We ran PET-OMAD-S (machine-learned potential) on Ga2PN [P-4m2] and found that its lowest ω$_{opt}$(Γ) (< 0 if imaginary) is 132.8 1/cm, its α$_V$/3 (300 K) is 7.758 ppm/K, its linear thermal expansivity normal to the c-axis at room temperature is -4.663 ppm/K, its linear expansion coefficient α$_{∥c}$ at room temperature is 32.60 ppm/K, its average Grüneisen parameter at room temperature is 1.206 and its Cp (300 K) is 82.44 J/(mol K).
Experiment gives ZnSe (F-43m) a linear thermal expansion coefficient of 7.1 10⁻⁶/K (300 K), a linear thermal expansion coefficient of 7.6 10⁻⁶/K (300 K) and a heat capacity of 49 J/(mol K) (polycrystal, CVD). Experiment gives ZnSe (sphalerite, F-43m) a linear thermal expansion coefficient of 7.2 10⁻⁶/K. Experiment gives ZnSe (zincblende, F-43m) a Grüneisen parameter of 0 (low-temperature limit, from thermal expansion). When wurtzite zinc selenide (ZnSe) is calculated with PET-OMAD-S (machine-learned potential), the lowest ω$_{opt}$(Γ) (< 0 if imaginary) is 54.04 1/cm, the α$_V$/3 (300 K) is 8.962 ppm/K, the linear thermal expansivity normal to the c-axis at room temperature is 9.161 ppm/K, the linear expansion coefficient α$_{∥c}$ at room temperature is 8.562 ppm/K, the average Grüneisen parameter at room temperature is 0.974 and the Cp (300 K) is 47.70 J/(mol K).
When SnSi$_7$ [No. 115] is calculated with PET-OMAD-S (machine-learned potential), the lowest ω$_{opt}$(Γ) (< 0 if imaginary) is 65.57 1/cm, the α$_V$/3 (300 K) is 1.892 ppm/K, the average Grüneisen parameter at room temperature is 0.280, the Cp (300 K) is 166.48 J/(mol K) and the absolute entropy at 298.15 K is 186.56 J/(mol K).
When Cd2BeSe3 [I-4m2] is calculated with DFT (PBEsol), the lowest ω$_{opt}$(Γ) (< 0 if imaginary) is 35.57 1/cm, the α$_V$/3 (300 K) is 5.858 ppm/K, the average Grüneisen parameter at room temperature is 0.649, the Cp (300 K) is 138.78 J/(mol K) and the absolute entropy at 298.15 K is 218.10 J/(mol K).
When La$_2$Bi [No. 139] is calculated with DFT (PBEsol), the lowest ω$_{opt}$(Γ) (< 0 if imaginary) is 50.34 1/cm, the α$_V$/3 (300 K) is 11.18 ppm/K, the average Grüneisen parameter at room temperature is 1.363, the Cp (300 K) is 77.49 J/(mol K) and the absolute entropy at 298.15 K is 153.45 J/(mol K).
As measured, Ru (hcp, P63/mmc) at ambient pressure has a linear thermal expansion coefficient of 6.4 10⁻⁶/K, a linear thermal expansion coefficient of 6.7 10⁻⁶/K (in the basal plane, 300 K) and a heat capacity of 5.8 cal/(mol K). As measured, Ru (hexagonal, P63/mmc) at ambient pressure has a linear thermal expansion coefficient of 8.8 10⁻⁶/K (along c, 323 K). We ran DFT (PBEsol) on hcp ruthenium (Ru) (at 9 gigapascals) and found that its lowest ω$_{opt}$(Γ) (< 0 if imaginary) is 203.3 1/cm, its α$_V$/3 (300 K) is 5.064 ppm/K, its linear thermal expansivity normal to the c-axis at room temperature is 4.541 ppm/K, its linear expansion coefficient α$_{∥c}$ at room temperature is 6.110 ppm/K, its average Grüneisen parameter at room temperature is 2.009 and its Cp (300 K) is 23.51 J/(mol K).
We ran DFT (PBEsol) on Lu$_3$InC [No. 221] and found that its lowest ω$_{opt}$(Γ) (< 0 if imaginary) is 83.01 1/cm, its α$_V$/3 (300 K) is 7.900 ppm/K, its average Grüneisen parameter at room temperature is 1.231, its Cp (300 K) is 115.75 J/(mol K) and its absolute entropy at 298.15 K is 185.40 J/(mol K).
When HgZnS$_2$ [No. 156] is calculated with DFT (PBEsol), the lowest ω$_{opt}$(Γ) (< 0 if imaginary) is 36.92 1/cm, the α$_V$/3 (300 K) is 4.217 ppm/K, the linear thermal expansivity normal to the c-axis at room temperature is 5.341 ppm/K, the average Grüneisen parameter at room temperature is 0.479, the Cp (300 K) is 92.44 J/(mol K) and the absolute entropy at 298.15 K is 148.04 J/(mol K).
As measured, TiS (P63/mmc) has a heat capacity of 11.495 cal/(mol K) (298 K). We ran DFT (PBEsol) on TiS [P-6m2] and found that its lowest ω$_{opt}$(Γ) (< 0 if imaginary) is 345.6 1/cm, its α$_V$/3 (300 K) is 7.774 ppm/K, its linear thermal expansivity normal to the c-axis at room temperature is 8.296 ppm/K, its linear expansion coefficient α$_{∥c}$ at room temperature is 6.732 ppm/K, its average Grüneisen parameter at room temperature is 1.465 and its Cp (300 K) is 42.74 J/(mol K).
In the lab, SiO2 (low cristobalite, P41212) at ambient pressure shows a heat capacity of 45 J/(mol K) (298 K). In the lab, SiO2 (quartz, P3121) at ambient pressure shows a Grüneisen parameter of 0.667 (thermal Grüneisen parameter). In the lab, SiO2 (α-cristobalite, P41212) at ambient pressure shows a linear thermal expansion coefficient of 12.5 10⁻⁶/K (293 to 373 K). In the lab, SiO2 (β-cristobalite, P41212) at ambient pressure shows a standard entropy of 10.19 cal/(mol K) (298 K, low-temperature form, below 523 K). We ran DFT (PBEsol) on α-cristobalite SiO2 [P41212] (at 1.5 GPa) and found that its lowest ω$_{opt}$(Γ) (< 0 if imaginary) is 71.77 1/cm, its α$_V$/3 (300 K) is 18.71 ppm/K, its average Grüneisen parameter at room temperature is 0.546, its Cp (300 K) is 45.21 J/(mol K) and its absolute entropy at 298.15 K is 44.64 J/(mol K).
We ran DFT (PBEsol) on SrAl$_2$Si$_2$ [No. 164] and found that its lowest ω$_{opt}$(Γ) (< 0 if imaginary) is 106.5 1/cm, its α$_V$/3 (300 K) is 10.73 ppm/K, its linear thermal expansivity normal to the c-axis at room temperature is 8.694 ppm/K, its linear expansion coefficient α$_{∥c}$ at room temperature is 14.79 ppm/K, its average Grüneisen parameter at room temperature is 1.182 and its Cp (300 K) is 113.15 J/(mol K).
We ran PET-OMAD-S (machine-learned potential) on B11 ZrAg and found that its lowest ω$_{opt}$(Γ) (< 0 if imaginary) is 127.4 1/cm, its α$_V$/3 (300 K) is 10.60 ppm/K, its average Grüneisen parameter at room temperature is 1.700, its Cp (300 K) is 48.78 J/(mol K) and its absolute entropy at 298.15 K is 75.46 J/(mol K).